Computed values

Task: estimate the the study of doping limits (r2SCAN, against HSE06's band edges) result for Pb4Ti3TeO13 (R3m).
Answer: n-type doping limit below the conduction-band bottom 0.36 eV and p-type doping limit above the valence-band top 1.85 eV

Q: What does the study of doping limits (r2SCAN+rVV10, against HSE06's band edges) give for ordered Cd0.75Zn0.25Te (I-42m)?
A: The n-type doping limit below the conduction-band bottom is -0.09 eV and the p-type doping limit above the valence-band top is -0.34 eV.

Task: estimate the the study of doping limits (r2SCAN+rVV10, against HSE06's band edges) result for ordered MgTe0.75S0.25 (Pmn2_1).
Answer: n-type doping limit below the conduction-band bottom -0.17 eV

Task: estimate the the study of doping limits (r2SCAN, against HSE06's band edges) result for zinc-blende CdSe.
Answer: n-type doping limit below the conduction-band bottom -1.00 eV and p-type doping limit above the valence-band top -0.16 eV